{"compound": "fluorite-type cobalt(II) fluoride (CoF2)", "method": "PBEsol, harmonic", "most imaginary phonon (negative, or 0 if there is none) by PBEsol [cm⁻¹]": 0, "top of the phonon spectrum by PBEsol [cm⁻¹]": 456, "mean phonon frequency by PBEsol [cm⁻¹]": 263, "ratio of the lowest phonon gap's upper edge to its lower (1 if there is no gap) by PBEsol": 1, "zero-point energy by PBEsol [meV per atom]": 48.9, "vibrational entropy at 298 K by PBEsol [J/(mol K)]": 69.9, "expt.": "CoF2 (rutile, P42/mnm): standard entropy = 19.59 cal/(mol K) (298 K)"}